DFT results

We ran r2SCAN on hexagonal Zr2Fe3Co (space group P6_3/mmc) and found that its Vzz at the Co nucleus is -5.59 ×10²¹ V/m², its Co quadrupolar asymmetry parameter ηQ is 0.00, its magnitude of CQ(Co) is 56.8 MHz and its highest pure quadrupole resonance frequency of cobalt is 12.2 MHz.
We ran r2SCAN+U shifted to the HSE06 gap on monoclinic Li2CuFeO4 (space group P2/m) and found that its calculated excess of the optical onset over the energy gap is 0.26 eV, its photon energy at which the direct absorption coefficient reaches 10 μm⁻¹ is 2.61 eV, its direct optical absorption coefficient α at λ = 589 nm is 0.88 per μm and its maximum theoretical PV efficiency for a 0.5-micrometer-thick absorber (direct absorption only) is 15.4 %.
We ran GW (G₀W₀@r2SCAN) on a 2D sheet of triclinic AgBSe2 (space group P-1) (1 layer) and found that its calculated Eg^dir is 3.511 eV.
We ran r2SCAN shifted to the HSE06 gap on rhombohedral Na3Li3MgCl8 (space group R-3m) and found that its n(0) is 1.64, its electronic dielectric constant is 2.69, its RI at 589 nm is 1.66, its static electronic birefringence is 0.000, its double refraction for 589 nm light is 0.000 and its Abbe number is 51.
When monoclinic copper nickel tin sulfide (Cu2NiSnS4) (space group C2) is calculated with r2SCAN, the average Bader charge of Cu is 0.56 e, the average Bader charge of Ni is 0.73 e, the average Bader charge of Sn is 1.49 e and the average Bader charge of S is -0.83 e.
When Ac2MnFeO6 (space group Cmmm) is calculated with r2SCAN+U, the m*_DOS (electrons) is 2.1 m_e, the 300 K effective density of conduction-band states NC is 7.5e+19 cm^-3, the CB1–CB2 separation within the CBM spin channel is 0.53 eV, the effective mass of holes is 0.77 m_e, the valence-band density-of-states effective mass is 2.4 m_e and the hole effective density of states (Nv) at 300 K is 9.3e+19 cm^-3.
We ran r2SCAN+rVV10 on a R-3m CdCl2(0001)/F-43m ZnSe(111)A stack and found that its work of separation per unit area is 0.284 J/m², its minimum interfacial distance is 2.99 Å and its interface dipole is -0.452 eV.
When C2Cl4N3P (space group Cmcm) (at 1 GPa) is calculated with evGW0@r2SCAN, the calculated energy band gap is 6.47 eV.
When rhombohedral YSc2Pd4Al (space group R-3m) is calculated with r2SCAN, the minimum Pd–Al interatomic distance is 2.53 Å, the minimum Sc–Pd interatomic distance is 2.70 Å and the minimum Y–Pd interatomic distance is 3.02 Å.
When hexagonal BaGeTeO6 (space group P-6c2) (at 300 K) is calculated with r2SCAN, the median group velocity vg of the heat carriers in the most thermally resistive direction is 2.1 km/s and the median lifetime of heat-carrying phonons along the direction of lowest thermal conductivity is 22 ps.
We ran r2SCAN+rVV10 and r2SCAN on orthorhombic Rb3NbS4 (space group Pnma) and found that its Fröhlich coupling constant α for electrons is 6.78, its Fröhlich α (holes) is 6.45 and its average ħω_LO is 18 meV.
When tetragonal Rh4IrPtAl6 (space group P4/mmm) is calculated with LDA (remark: doubtful: it includes the strain energy of another functional's geometry), the enthalpy of formation is -1.06 eV/atom.
When orthorhombic Ca4Pd3Ge (space group Pmm2) is calculated with r2SCAN, the ρλ along the worst axis is 89.5 ×10⁻¹⁶ Ω m².
When tetragonal Ca2PdAu3Ga4 (space group P-4m2) is calculated with r2SCAN, the DOS at EF with SOC is 0.41 per eV per atom.
When triclinic C14H22O8P2S2 (space group P-1) is calculated with r2SCAN+rVV10, the oxygen 2p occupation number per atom is 5.0, the VBM-referenced center of mass of the occupied O 2p partial DOS is -3.73 eV, the sulfur 3p occupation number per atom is 2.7 and the VBM-referenced center of mass of the occupied S 3p partial DOS is -4.46 eV.
We ran r2SCAN on LaPtCuGe2 (space group P4/nmm) and found that its intraband plasma frequency is 5.07 eV, its vF,rms is 7.02 ×10⁵ m/s, its product of resistivity and mean free path is 14.3 ×10⁻¹⁶ Ω m², its ħω_p,min is 3.92 eV, its ħω_p (max) is 5.55 eV and its electrical resistivity times electron mean free path (ρ·λ) for transport along the best axis is 12.1 ×10⁻¹⁶ Ω m².
When Cd2HgZnSe3S (space group Pmm2) (-2.4% biaxial strain in the (001) plane) is calculated with PBEsol, the strain energy per atom is 4.937 meV/atom and the mean in-plane stress σ∥ (positive = tensile) is -1.304 GPa.
We ran r2SCAN on monoclinic Na3Pb2TcO6 (space group C2/m) and found that its volume is 14.1 Å^3/atom.
When Re3Ge (space group R-3c) is calculated with r2SCAN, the net magnetic moment μ is 0.00 Bohr magnetons per atom.
We ran HSE06 on LiMnIrH6 (space group F-43m) and found that its calculated energy band gap is 3.74 eV.
We ran r2SCAN on orthorhombic Al2SiO5 (space group Pnnm) (at 300 K) and found that its 3rd-order/2nd-order force ratio in percent for thermal displacements with classical statistics is 12, its four-phonon percentage of the total scattering rate of heat-carrying phonons is 7 and its coherences' conductivity κC as a percentage of total lattice thermal conductivity is 7.
We ran r2SCAN on orthorhombic Ca3Zn2Ga3 (space group Cmcm) and found that its DOS(EF) is 0.54 per eV per atom.
When orthorhombic CaNb2O4 (space group Pbcm) is calculated with r2SCAN+rVV10, the enthalpy of formation is -2.97 eV/atom.
We ran r2SCAN with HSE06 band edges on S vacancy in wurtzite ZnS (space group P63mc) (remark: further charges may be stable) and found that its ZPL position for hole capture by a center of charge +1 is 1.96 eV, its relaxation energy E_rel (hole capture, initial charge +1) is 1.14 eV, its mean energy of the phonons coupled to hole capture by a centre of charge +1 is 16 meV, its HR factor S, lower limit (h⁺ capture, charge state +1) is 68.9, its classical barrier ΔEb for non-radiative hole capture in the +1 charge state is 0.15 eV and its emission maximum assuming radiative hole capture by a center of charge +1 is 0.83 eV.
We ran r2SCAN on monoclinic Co7Ge3 (space group C2/m) and found that its net magnetic moment μ is 1.00 Bohr magnetons per atom.
We ran HSE06 on orthorhombic Li2H4O2BrI (space group Pmm2) and found that its calculated maximum gap around the Fermi energy is 4.943 eV and its calculated energy separation between the highest filled and lowest empty states is 4.943 eV.
We ran r2SCAN on orthorhombic In5Ge (space group Cmmm) and found that its volumetric mass density is 7.03 g/cm³.
When trigonal KCdPuBr6 (space group P-31c) is calculated with r2SCAN+U, the depth of the other spin channel's band edge below the valence band maximum is 1.04 eV and the energy separation between the spin-up and spin-down conduction band minima is 1.15 eV.
When tetragonal BaCrCoP2 (space group I-4m2) is calculated with HSE06, the calculated band gap in one spin channel is 1.09 eV.
When the orthorhombic Ru2CuAl3(010) surface (space group Cmmm) (12.5 Å film) is calculated with PBEsol, the surface energy is 2.23 J/m².
We ran r2SCAN+rVV10 on orthorhombic bismuth oxide (Bi2O3) (space group Iba2) and found that its calculated energy band gap is 2.35 eV. When Bi2O3 (cubic) is measured, the band gap is 2.9 eV (300 K, approximate).
We ran r2SCAN on Ga4PAsSb2 (space group Pmm2) (-1.5% uniaxial strain along [010]) and found that its volume is 24.8 Å^3/atom.